First-principles data

monoclinic AlSnS2 [C2/c, #15] by r2SCAN+rVV10 => cell volume V (64 atoms) 1560 Å³
tetragonal ZrNbN2 [P4/mmm, #123] by LDA => volume of the conventional unit cell (4 atoms) 43.31 Å³
tetragonal InSiGeNbO8 [I-4m2, #119] by SevenNet-l3i5+D3(BJ) (machine-learned potential) => volume of the unit cell (Z = 2) 270.8 Å³
tetragonal barium tungsten oxide [I41/amd, #141] by r²SCAN => unit cell volume (Z = 4) 462.7 Å³
wurtzite-stannite CZGeSe by PET-OMAD-S (machine-learned potential) => unit cell volume (16 atoms) 341.8 Å³, volume per atom 21.36 Å³
trigonal ordered Zr0.5Ti0.5N [P3m1, #156] by r²SCAN => volume of the unit cell (12 atoms) 129.8 Å³
tetragonal LiFeP [P4/nmm, #129] by GGA-PBE => unit cell volume (6 atoms) 79.86 Å³, volume per atom 13.31 Å³
Mo2Cu3Ni3 [P-6m2] by MACE-MPA-0 (machine-learned potential) => volume of the unit cell 100.5 Å³, number of atoms in the cell 8
CaCu2Al [R-3m] by HSE06 => cell volume (hexagonal axes, Z = 3) 237.3 Å³, volume per atom 19.77 Å³
wurtzite InAs [P63mc] by GFN1-xTB (tight binding) => unit cell volume 112.4 Å³, number of atoms in the cell 4, volume per atom 28.11 Å³
monoclinic ZrW2MoC4 [C2/m, #12] by GGA-PBEsol => volume of the unit cell (16 atoms) 172.2 Å³, volume per atom 10.76 Å³
trigonal YCrSeO6 [P-31c, #163] by r2SCAN+U => unit cell volume (Z = 2) 206.1 Å³